| Formula | Symmetry | System | Method | Remark | Result |
|---|---|---|---|---|---|
| rhombohedral Au12 Ca2 Zn5 | #166 | - | r2SCAN | - | average interband contribution to Im(ε) in the 800–2500 nm range 52 |
| UMoB4 | Pbam | - | r2SCAN | - | boron 2p occupation number per atom 2.3; occupied B 2p band centre relative to EF -4.47 eV |
| orthorhombic Nb1 W5 | #65 | (010) surface plane, outermost layer NbW, subsurface 2 W | r2SCAN | - | work function φ 3.88 eV |
| Cu2Sb on top of 4H-SiC(0001) | - | - | r2SCAN with HSE06 band edges | this method failed its lab check | Schottky barrier Φn 1.36 eV; Schottky barrier Φp 1.78 eV |
| TlLaCdCl6 | P-31c | - | r2SCAN+rVV10 | - | computed Eg 3.96 eV |
| tetragonal Li1 Se2 Y1 | #123 | - | PBEsol | - | lowest zone-center optical phonon frequency (negative if imaginary) 61.41 cm⁻¹ |
| orthorhombic ZnTa2O6 | - | - | r2SCAN | - | gravimetric heat capacity (T = 300 K) 0.329 J/(g K) |
| monoclinic B2 Ni2 Tb1 | #15 | (310) surface plane, outermost layer NiB2, subsurface Tb | r2SCAN | - | surface formation energy 2.15 J m-2 |
| tetragonal Ir1 Ni1 Rh1 | #107 | - | r2SCAN | - | color coordinate L* 90; a* coordinate in CIELAB color space 0.00; CIE b* 1; C* 1 |
| Hf33.33O66.67 glass | - | Co_i, site average | HSE06 | this method missed its lab check; a learned potential made the glass | vertical CTL (+1 → +2) vs. VBM 2.20 eV; vertical defect level below Ec, charge state +1 to +2 3.45 eV; vertical CTL (0 → +1) vs. VBM 3.31 eV; vertical defect level below Ec, charge state 0 to +1 2.34 eV |
| monoclinic Mg5 Rh1 | #12 | (20-1) surface plane, outermost layer Mg, subsurface Mg and Mg and, on the other side, outermost layer Mg, subsurface Mg and Rh | r2SCAN | - | avg. surface energy γs 0.84 J m-2; mean direction-averaged surface stress (tensile positive) 1.2 N/m |
| LaNi2Al2 | Fddd | - | r2SCAN | - | principal EFG component Vzz at the La site -2.18 ×10²¹ V/m²; EFG asymmetry parameter η at the La site 0.93; size of the La NMR quadrupolar coupling CQ 10.8 MHz; highest La NQR frequency 2.11 MHz; principal EFG component Vzz at the Ni site 4.95 ×10²¹ V/m²; EFG asymmetry parameter η at the Ni site 0.76 |
| Ti3Nb2B6 | Cmmm | - | r2SCAN | - | N(EF) 0.32 per eV per atom |
| tetragonal Mn2 Sc1 Si2 | #139 | - | r2SCAN | - | C_abs/V of a small sphere in water (400–700 nm) 16 μm²/μm³; C_abs/V of a small sphere in water (700–1350 nm) 4.9 μm²/μm³ |
| cubic Po1 Sr1 | #225 | - | PBEsol, with HSE06's band energies | - | acoustic-phonon share of the inverse hole mobility 1/μh (nearest 5%) 0.00 %; momentum scattering time of holes 21 fs; full-matrix-element hole mobility along the axis where it is largest 92 cm²/Vs; abs(S) at nh = 10¹⁸ cm⁻³ (same model) 410 uV/K; HSE06 valence-band density-of-states mass 0.54 m_e; hole weighted mobility μw (mobility × DOS mass^(3/2)) 37 cm²/Vs |
| GeBiSbTe4 | - | sheet | SCAN+rVV10 | doubtful | electron affinity (EA) 4.88 eV |